First-principles data

At the WC level, InAl$_3$P$_4$ in P$\bar{4}$3m shows a cell volume of 175.2 Å³ and a number of atoms in the cell of 8.

According to r2SCAN+D3(BJ), C$_8$H$_{24}$Ga$_2$N$_2$ in P2$_1$/c has a cell volume V (72 atoms) of 635.0 Å³.

According to MACE-MPA-0 (machine-learned potential), Mn2Fe2PtNi in Amm2 has a unit-cell volume (Z = 2) of 152.0 Å³ and a volume per atom of 12.67 Å³.

According to r2SCAN+U, MgFeO$_3$ in R3 has a unit-cell volume (hexagonal axes) of 294.0 Å³ and a number of atoms in the cell of 30.

According to GGA-PBE, WGeSi in Cmmm has a unit cell volume (Z = 4) of 174.7 Å³.

At the PET-OMAD-S (machine-learned potential) level, Ga3Al3N5Sb in Cm shows a volume of the conventional unit cell (Z = 2) of 317.5 Å³.

At the r2SCAN+rVV10 level, Ge$_3$Te$_2$Se in P3m1 shows a conventional cell volume of 154.0 Å³ and a number of formula units Z of 1.

At the r²SCAN level, K4H3F in I4/mmm shows a cell volume (16 atoms) of 340.8 Å³ and a volume per atom of 21.30 Å³.

According to GGA-PBE, KI in Fm-3m has a unit cell volume (8 atoms) of 366.7 Å³.

According to GGA-PBE, CsCd$_4$As$_3$ in C2/m has a unit cell volume of 466.4 Å³, a number of formula units Z of 2 and a volume per atom of 29.15 Å³.

According to GFN1-xTB (tight binding), InGa$_2$AsP$_2$ in Cc has a volume of the unit cell of 567.4 Å³ and a number of formula units Z of 4.

According to PET-OMat-S (machine-learned potential), YSc$_3$S$_8$ in P1 has a volume of the unit cell of 247.5 Å³ and a number of atoms in the cell of 12.